| Compound | Theory | Result |
|---|---|---|
| Ir₃Ag on Ru(0001) | Our DFT code (PBE) | d-band center relative to the Fermi level -2.14 eV; lowest ΔE for place exchange with the second layer 0.19 eV; ORR overpotential 1.19 V; hydrogen overpotential 0.33 V |
| (111) surface of palladium strained by +2% and held at 180 °C | RPBE | d-band center relative to the Fermi level -1.66 eV; lowest ΔE for place exchange with the second layer 0.00 eV |
| Rh₃Co/Rh(111) (ε = −1%) | Our DFT code (PBE) | d-band center relative to the Fermi level -1.90 eV; lowest ΔE for place exchange with the second layer -0.36 eV; signed deviation of OH from the scaling relation -0.01 eV; ORR overpotential 1.43 V |
| Ag₃Pd overlayer on Pt-covered Os(0001) held at 0 °C | VASP (RPBE) | d-band center relative to the Fermi level -3.63 eV; lowest ΔE for place exchange with the second layer 0.12 eV; energy of CO adsorption -1.04 eV; metal–adsorbate stretching frequency of CO adsorbed atop 420 cm-1; CO surface coverage 0.25 ML |
| Au₃Pd-coated rhenium (0001) at 90 °C under a strain of +0.8% | RPBE | d-band center relative to the Fermi level -3.79 eV; lowest ΔE for place exchange with the second layer 0.47 eV |